| Crystal | Space group | Case | Theory | Result |
|---|---|---|---|---|
| Sr2CaAs2 | Ibam | - | r2SCAN+rVV10 | rms atomic displacement of strontium per Cartesian direction at 0 K 0.048 Å; rms atomic displacement of calcium per Cartesian direction at 0 K 0.053 Å; rms atomic displacement of arsenic per Cartesian direction at 0 K 0.047 Å |
| CsZnPuCl6 | P312 | - | r2SCAN+rVV10 shifted to the HSE06 gap | E_onset (direct absorption, α = 1/μm) 5.45 eV; calculated optical absorption onset relative to E_g 1.84 eV; E_onset (direct absorption, α = 10/μm) 6.18 eV; optical absorption coefficient for vertical transitions at a wavelength of 589 nm 0.00 per μm; theoretical maximum power conversion efficiency of a 0.5 μm thick solar cell from direct absorption 0.1 % |
| Ba13Bi11O36 | P-1 | (212) face, terminated by Ba8O7 (out of Ba12O10) over O | r2SCAN | work function Φ 2.69 eV |
| K2LiPuCl5 | Cmc21 | - | r2SCAN+U | J_s 0.28 T |
| RhCu2Al7 | P4/mnc | - | r2SCAN | mass density 4.64 g/cm³; energy above the convex hull of competing phases 9 meV per atom; cohesive energy (E_coh) 4.24 eV atom⁻¹; DOS at the Fermi level 0.23 per eV per atom |
| Tl2Zr2SnSe6 | C2/m | - | r2SCAN+rVV10 | energy separation between the two highest valence bands 0.25 eV |
| FeNiIr2 | I-4m2 | - | r2SCAN | worst-axis ρ_0λ 12.1 ×10⁻¹⁶ Ω m²; current spin polarization 23 % |
| Hf3ZrNb2Al2 | Pmmm | - | r2SCAN | magnetization M 0.00 μ_B/atom |